Computed values

r2SCAN meta-GGA gives LaGe3 in R-3m a real part of the dielectric function at 633 nm of -6.8 and a dielectric loss factor ε″ at 633 nm wavelength of 19.
HSE06 hybrid DFT gives orthorhombic Sr5Bi2Te2 in Cmcm a computed minimum vertical gap between the valence and conduction bands of 1.14 eV and a computed SOC-corrected band gap of 0.82 eV.
PET-OMAD-S (machine-learned potential) predicts that tetragonal MgCu2Sn in P4/mmm has a lowest optical-branch frequency at the BZ center (negative for an imaginary mode) of 59.37 1/cm.
r2SCAN meta-GGA predicts that Sc6BS5 in C2/m has a d_NN(Sc–B) of 2.39 Å and a d_NN(Sc–S) of 2.59 Å.
HSE06 with r2SCAN's spin-orbit shift predicts that a bilayer with YOBr on top of MoTe2 has a computed E_g(MoTe2) of 1.37 eV and a computed E_g(YOBr) of 5.89 eV.
HSE06 hybrid DFT gives monoclinic SrCa3Mn8O16 in Pm a computed band-gap energy of 3.2 eV.
r2SCAN meta-GGA gives MoRh5Ga4 in P4/mmm a free-carrier plasma frequency of 4.51 eV, a v_F,rms of 5.01 ×10⁵ m/s, a λ × ρ_0 of 14.8 ×10⁻¹⁶ Ω m², a lowest free-carrier plasma energy of 4.23 eV, a highest plasma frequency ω_p in any direction of 4.64 eV and a best-axis ρλ of 14.4 ×10⁻¹⁶ Ω m².
r2SCAN meta-GGA gives monoclinic Nb2CoSi2 in C2/m a mean Nb Bader volume of 14.4 Å^3, a mean Co Bader volume of 12.8 Å^3 and a mean Si Bader volume of 14.6 Å^3.
HSE06 hybrid DFT predicts that C_O–N_O in low quartz (SiO2) (remark: C_O–N_O(-1) has rearranged away from the named sites; C_O–N_O(-1) may not be converged) has a binding energy E_b for (C_O–N_O)⁻¹ formed from C_O⁰ + N_O⁻¹ (energy cost of separating the pair) of 1.15 eV.
r2SCAN meta-GGA gives rhombohedral Zr2CO in R-3m a shear modulus μ of 121 GPa, a Young's modulus of elasticity of 304 GPa, a transverse contraction ratio of 0.26, a mass density of 6.90 g cm⁻³, a B of 209 GPa and a universal anisotropic index of 0.16.
PBEsol on HSE06 bands with spin–orbit coupling predicts that electron transport in zincblende CdTe in F-43m has a DOS effective mass including valley degeneracy at room temperature of 0.098 mₑ, an effective density of states (300 K) of 0.077 ×10¹⁹ per cm³, a modelled thermoelectric power at 1 × 10¹⁸ carriers/cm³ and 300 K of -190 μV/K, a modeled (S²σ)_max at room temperature of 9.8 μW/(cm K²), a high-frequency dielectric constant ε_∞ of 7.30 and a static dielectric constant of 10.4.
r2SCAN meta-GGA predicts that LiSrPO4 in P61 has a Fröhlich coupling constant α for electrons of 3.20, a polaron binding energy for electrons of 178 meV, an electron polaron mass of 1.1 mₑ and a mean energy of the longitudinal polar phonons of 53 meV.
r2SCAN meta-GGA gives C_Si–N_i in 4H-SiC (remark: the host may rearrange around C_Si–N_i(+3); C_Si–N_i(+2) can rearrange into a lower defect; the host may rearrange around C_Si–N_i(+2); C_Si–N_i can rearrange into a lower defect) an E(+2/+3) - E_VBM of -0.02 eV.
r2SCAN meta-GGA gives trigonal Ba3S2Se in P-3m1 (remark: without LO-TO splitting) a top zone-centre optical mode of 231 1/cm.
r2SCAN with spin–orbit coupling gives electron transport in triclinic Cs2Hg3Sn2S8 in P-1 a Seebeck coefficient at 600 K and a carrier concentration of 1e+18 cm⁻³ of -453 μV/K, a Seebeck coefficient at 600 K and a carrier concentration of 1e+19 cm⁻³ of -260 μV/K and a Seebeck coefficient at 600 K and a carrier concentration of 1e+20 cm⁻³ of -100 μV/K.
r2SCAN meta-GGA gives tetragonal CsCaBr3 in P4/mbm an ε_∞ (isotropic average) of 2.876, an isotropically averaged refractive index n(λ → ∞) of 1.696 and an optical birefringence (extraordinary minus ordinary) of 0.005.